First-principles data

We ran r2SCAN with HSE06's shift on glassy In–Ge–As–Se (16 at.% In, 19 at.% Ge, 5 at.% As and 60 at.% Se) (remark: a learned potential made the glass) and found that its refractive index at a wavelength of 1550 nm is 2.796.